Computed values

According to r²SCAN+rVV10, rhombohedral BiTeF (R3m) has a unit cell volume (hexagonal axes, 9 atoms) of 242.1 Å³.
According to DFT-r2SCAN, In2TeN (Imma) has a unit cell volume of 458.3 Å³, a number of atoms in the cell of 16 and a volume per atom of 28.65 Å³.
At the MACE-MPA-0 (machine-learned potential) level, GeSi2O6 (C2) shows a unit cell volume (18 atoms) of 244.8 Å³.
According to DFT-r2SCAN, Ga2Al2N3As (Pm) has a unit cell volume (Z = 1) of 106.0 Å³.
At the DFT-PBE level, Al3AsSb2 (P3m1) (remark: doubtful) shows a unit cell volume (Z = 1) of 167.8 Å³.
According to DFT-PBEsol, AuCdSb (F-43m) has a unit cell volume of 280.9 Å³ and a number of formula units Z of 4.
At the DFT-r2SCAN level, YScPt2 (Pmmn) shows a unit cell volume (8 atoms) of 163.4 Å³.
According to DFT (LDA), monoclinic Sb₂Se₃ (C2/m) has a unit cell volume (20 atoms) of 511.8 Å³.
According to r²SCAN+rVV10, Sr3Bi4 (Cmcm) has a unit cell volume (Z = 4) of 993.2 Å³.
According to PBE+D3(BJ), beta-InSe (P6₃/mmc) has a unit cell volume (Z = 4) of 236.3 Å³.
According to DFT-PBEsol, Cd4Se3Te (R3m) has a unit cell volume (hexagonal axes) of 713.0 Å³, a number of atoms in the cell of 24 and a volume per atom of 29.71 Å³.
According to DFT-r2SCAN, Sc3ZrPt12 (P4/mmm) has a unit cell volume of 253.9 Å³ and a number of formula units Z of 1.
At the DFT-r2SCAN level, BaSi5PN9 (Cm) shows a unit cell volume of 376.3 Å³ and a number of formula units Z of 2.
At the DFT-PBEsol level, trigonal Mg₂CuAs₂ (P3m1) shows a unit cell volume of 94.25 Å³ and a number of atoms in the cell of 5.
According to DFT-HSE06, tetragonal AlSi₂P (I4̄2d) has a unit cell volume of 330.1 Å³ and a number of atoms in the cell of 16.
According to DFT-PBEsol, cubic Zr₃TiSe (Pm3̄m) has a unit cell volume of 118.5 Å³ and a number of atoms in the cell of 5.